Calculated properties

Zr2Ti2PbP in I4mm by DFT-PBEsol -> unit cell volume 221.3 Å³, number of atoms in the cell 12, volume per atom 18.44 Å³
C18Cl12 in C2/c by rVV10 -> unit cell volume 2153 Å³, number of atoms in the cell 120
ScNbP2 in Pmc21 by DFT-PBEsol -> unit cell volume (Z = 2) 124.2 Å³
MnSnF6 in R-3 by DFT (r2SCAN) -> unit cell volume (hexagonal axes) 346.8 Å³, number of formula units Z 3
Fe6Pt5Ni in Immm by EAM (force field) -> unit cell volume 299.7 Å³, number of atoms in the cell 24
Eu2Al3Sn3 in Pmmm by DFT (r2SCAN) -> unit cell volume (8 atoms) 186.9 Å³
Mg2SiO4 (dimagnesium silicate) in Cmc21 by SevenNet-l3i5 (machine-learned potential) -> unit cell volume (28 atoms) 251.5 Å³
Sc3MgSb3Te in P4/mmm by DFT (r2SCAN) -> unit cell volume (Z = 1) 205.9 Å³